Computed values

r²SCAN gives K₄Pd₂H₆BrCl [Imm2] a volume of the conventional unit cell (Z = 2) of 532.0 Å³.
r²SCAN gives CsIn5S8 [C2/m] a unit cell volume of 684.3 Å³ and a number of formula units Z of 2.
r²SCAN+D4 predicts that H₂SiO [P1̄] has a cell volume of 195.8 Å³ and a number of formula units Z of 4.
r²SCAN predicts that TaNi₂Rh [P4/mmm] has a unit-cell volume of 51.48 Å³ and a number of atoms in the cell of 4.
r²SCAN gives Ba₂Cu(BO₃)₂ [C2/m] a unit cell volume (22 atoms) of 300.3 Å³.
r²SCAN gives RbIrO₃ [P6₃/mmc] a volume of the conventional unit cell (30 atoms) of 495.9 Å³.
PBE predicts that In4AsTe4I [Pmm2] has a unit cell volume of 377.4 Å³ and a number of formula units Z of 1.
r²SCAN predicts that LiBPO4F [Cc] has a unit cell volume (32 atoms) of 352.6 Å³ and a volume per atom of 11.02 Å³.
PET-OMat-S (machine-learned potential) gives Zn6S3Se2Te [P-4m2] a unit-cell volume of 273.3 Å³ and a number of atoms in the cell of 12.
r²SCAN predicts that HfMoO₄ [I4₁/amd] has a volume of the conventional unit cell (24 atoms) of 249.3 Å³.
PBEsol gives cubic strontium difluoride [Fm3̄m] a volume of the unit cell (12 atoms) of 190.9 Å³.
PBE gives Hf₃SnS₈ [P4̄m2] a volume of the unit cell (12 atoms) of 253.6 Å³.
r²SCAN+D3(BJ) gives Rb₂AgInCl₆ double perovskite a volume of the conventional unit cell of 1108 Å³, a number of formula units Z of 4 and a volume per atom of 27.70 Å³.
PBE gives NaMnP [P4/nmm] a volume of the conventional unit cell of 99.85 Å³ and a number of atoms in the cell of 6.
BEEF-vdW predicts that Ti₂RuGe₂ [P4/mbm] has a unit cell volume (Z = 2) of 156.8 Å³ and a volume per atom of 15.68 Å³.
r²SCAN predicts that BaSi₇N₁₀ [P1] has a unit cell volume of 201.8 Å³, a number of formula units Z of 1 and a volume per atom of 11.21 Å³.
r²SCAN+D3(BJ)-ATM predicts that Pt₅PdCu₆ [P2/m] has a unit cell volume (Z = 1) of 160.2 Å³.
r²SCAN+U gives MgMnTi₃O₈ [R3m] a unit cell volume (hexagonal axes) of 452.0 Å³ and a number of atoms in the cell of 39.
PET-OMAD-S (machine-learned potential) gives ZrSn3S8 [R-3m] a cell volume (hexagonal axes) of 827.1 Å³ and a number of formula units Z of 3.
SCAN gives LiTaIrIn [F4̄3m] a unit cell volume of 245.7 Å³ and a number of formula units Z of 4.
r²SCAN predicts that CeCo₂Al₃ [P6/mmm] (remark: doubtful) has a unit cell volume of 96.33 Å³ and a number of atoms in the cell of 6.
r²SCAN+U predicts that LiMnVF₆ [P4₂nm] has a cell volume V of 209.7 Å³ and a number of formula units Z of 2.
r²SCAN predicts that Ag4PbP12 [P21/c] has a cell volume V of 696.3 Å³ and a number of atoms in the cell of 34.
PBEsol gives MnCoPtNi [Pmm2] a unit cell volume of 49.04 Å³, a number of formula units Z of 1 and a volume per atom of 12.26 Å³.